Calculations on CaRuF5 (P21/c) with r²SCAN yield a volume of 14.5 Å³ per atom.

With r²SCAN, we obtain for Ag3ZnIn (P-1, No. 2) a quadrupole coupling size (In) of 78.8 MHz and a highest NQR line (In) of 12.3 MHz.